Formula, Symmetry, Case, Theory, E_f [eV per atom]
Rb2CoO3, Cmcm, -, HSE06, -1.3
cubic BiAuNa, "F-43m, cubic", -, r2SCAN+rVV10, -0.3
Cs3MnO4, Imm2, -, r2SCAN+U, -1.8
CsMgPo3, Cmcm, -, r2SCAN+rVV10, -0.5
orthorhombic Al4Ga3YO12, "Pmmn, orthorhombic", no spin, r²SCAN, -2.8
BaZn5, Cmcm, -, r²SCAN, -0.3
monoclinic LiNaCs2F4, "C2, monoclinic", -, r²SCAN, -2.9
monoclinic Ga2In6Te3Se5, "Pm, monoclinic", -, r2SCAN+D3(BJ), -0.5
trigonal Cd2Mg4Ba3Sb6, "P-3m1, trigonal", -, PBE, -0.7
trigonal Cu2Mg3Si, "P-3m1, trigonal", -, r²SCAN, 0.0
trigonal Nb2Ti, "P-3m1, trigonal", -, MACE-MPA-0 (machine-learned potential), 0.0
rhombohedral Sr2Ge3O8, "R-3m, rhombohedral", -, HSE06, -2.1